First-principles data

Task: estimate the r2SCAN result for BaSr3Zn8 (space group P3m1).
Answer: ΔE_f -0.18 eV atom⁻¹

Task: estimate the r2SCAN result for Pd3 Zr2 (space group I4/mmm, tetragonal).
Answer: shear modulus of elasticity 47.5 GPa, Young's modulus 130 GPa, lateral contraction ratio ν 0.36, density ρ 9.36 g/cc, bulk modulus B 157 GPa and elastic anisotropy index Aᵁ 0.84